Simulation summary

monoclinic Co$_{2}$PdNb$_{4}$Te$_{12}$ in C2/m
functional: r2SCAN+rVV10
interlayer slip barrier per unit area: 3.50 meV/Å²
energy barrier for interlayer sliding at the more resistant gap if two exist: 3.50 meV/Å²

monoclinic Ta$_{2}$PtSe$_{6}$ in Cc
functional: r2SCAN+rVV10
interlayer slip barrier per unit area: 0.71 meV/Å²
energy barrier for interlayer sliding at the more resistant gap if two exist: 0.71 meV/Å²

rhombohedral CrSiTe$_{3}$ in R$\bar{3}$
functional: r2SCAN+rVV10
interlayer slip barrier per unit area: 1.59 meV/Å²

monoclinic NbWS$_{4}$ in Pm
functional: r2SCAN+rVV10
interlayer slip barrier per unit area: 1.88 meV/Å²
energy barrier for interlayer sliding at the more resistant gap if two exist: 1.88 meV/Å²

2H-MoS$_{2}$
functional: r2SCAN+rVV10
interlayer slip barrier per unit area: 2.47 meV/Å²
energy barrier for interlayer sliding at the more resistant gap if two exist: 2.47 meV/Å²

rhombohedral Sc$_{2}$ZrC$_{2}$Bi$_{2}$ in R3m
functional: r2SCAN+D4
interlayer slip barrier per unit area: 1.08 meV/Å²
energy barrier for interlayer sliding at the more resistant gap if two exist: 1.08 meV/Å²

trigonal GaAlS$_{3}$ in P321
functional: r2SCAN+rVV10
interlayer slip barrier per unit area: 0.17 meV/Å²
energy barrier for interlayer sliding at the more resistant gap if two exist: 0.20 meV/Å²

rhombohedral Ba$_{2}$O in R$\bar{3}$m
functional: r2SCAN+rVV10
interlayer slip barrier per unit area: 2.45 meV/Å²
energy barrier for interlayer sliding at the more resistant gap if two exist: 2.45 meV/Å²